compound; symmetry; theory; α_sol (flat surface, DMFT) [%]; R(5000 nm) from DMFT [%]; DMFT plasma energy from the partial conductivity sum rule with a cutoff of 0.5 eV [eV]
Fe6YbGe6; P6/mmm; r2SCAN+DMFT at 600 K with a fixed double counting and no 4f levels on divalent Yb; 46.6; 83; 3.84